DFT results

crystal; symmetry; system; method; remark; result
hexagonal ZrHfSi; P-62m; -; r2SCAN; -; N(EF) 0.41 per eV per atom
hexagonal Sn2CoMg6; P-62m; -; r2SCAN; -; cell volume per atom 21 Å³ per atom
monoclinic CrV3C; C2/m; (010)-oriented surface, spin-unpolarized; r2SCAN; -; surface energy σ 2.9 J/m²
La3Ta2As2N4; I4/mmm; -; r2SCAN; -; "ε′(633 nm) 14; imaginary part of the dielectric function at 633 nm 13"
orthorhombic BiLi2K; Pmmn; -; PBEsol+D3(BJ); -; theoretical bandgap energy 0.5 eV
orthorhombic Li2C2; Immm; -; r2SCAN+rVV10; -; "fully quasi-harmonic mean linear thermal expansivity at T = 300 K computed with r2SCAN 30.2 ppm/°C; percentage of the positive CTE contribution offset by negative-Grüneisen modes at 300 K (r2SCAN) 0.00 %; Young's modulus × (r2SCAN+vdW average linear CTE at 300 K)² 55.9 J/(m³ K²)"
alpha2-AlTi3; -; Pd substitutional on Al (Pd_Al), sublattice concentration 1/6; HSE06; doubtful: it includes the strain energy of another functional's geometry; substitutional energy 0.8 eV
hexagonal Sn4Pd2Sc3; P-6; -; AM05; -; cell volume per atom 21 Å³ per atom
CrB on AlGaN2(0001); -; -; r2SCAN; -; interface energy per unit area 2.70 J/m²
tetragonal In5MnY; P4/mmm; -; r2SCAN + spin-orbit coupling; -; m_orb(Y) for M ∥ c -0.003 Bohr magnetons
Ir3Sn7; Im-3m; (110) surface, ending in half a plane of Sn over Ir; r2SCAN; -; scalar surface stress ½ Tr f (positive if tensile) 1.6 N/m
orthorhombic Zn2Dy; Imma; (101)-oriented surface, terminated by 2 Zn, with Dy beneath; r2SCAN; -; surface energy σ 1.5 J/m²